Simulation summary

## CrPd4 (I4/m)
r2SCAN meta-GGA results
remark: not the ground state
cell volume (10 atoms): 148.3 Å³

## Ra2CuO2Cl (R-3m)
r²SCAN+rVV10 results
cell volume (hexagonal axes, 18 atoms): 480.2 Å³

## LiCa2PO (P4/mmm)
DFT (PBEsol) results
cell volume (Z = 1): 83.97 Å³

## AuAsO4 (C2/c)
DFT (PBEsol) results
remark: doubtful: it relaxed to a cell whose proportions differ from the given one's by over 8%
cell volume: 377.8 Å³
number of atoms in the cell: 24

## BaMgHg2S4 (I222)
r²SCAN+rVV10 results
cell volume (Z = 2): 413.8 Å³

## H5NBr2 (Imm2)
rVV10 results
cell volume: 253.1 Å³
number of atoms in the cell: 16

## AuGaSTe (Cc)
DFT (PBEsol) results
cell volume (16 atoms): 394.6 Å³
volume per atom: 24.67 Å³

## LaMgAuAg (R3m)
HSEsol results
cell volume (hexagonal axes): 277.6 Å³
number of atoms in the cell: 12

## Ag2S (silver sulphide) (Pn-3m)
r2SCAN meta-GGA results
cell volume (6 atoms): 156.2 Å³

## Mg2AgGa2 (P4/mbm)
r2SCAN meta-GGA results
cell volume: 188.0 Å³
number of atoms in the cell: 10

## PtCu3 (Pm-3m)
PET-OMat-S (machine-learned potential) results
cell volume (Z = 1): 51.35 Å³

## BaCuAgSnGe (Imm2)
HSEsol results
cell volume: 227.9 Å³
number of atoms in the cell: 10
volume per atom: 22.79 Å³

## ScPdGe (P-62m)
r2SCAN meta-GGA results
cell volume (Z = 3): 153.9 Å³

## PtRhF5 (C2/c)
r2SCAN meta-GGA results
cell volume (Z = 4): 405.4 Å³
volume per atom: 14.48 Å³

## Li2NiAs2O7 (Imma)
PBE+U results
cell volume: 685.4 Å³
number of atoms in the cell: 48
volume per atom: 14.28 Å³

## Cd3PbSe4 (R3m)
DFT (PBEsol) results
cell volume (hexagonal axes): 730.4 Å³
number of atoms in the cell: 24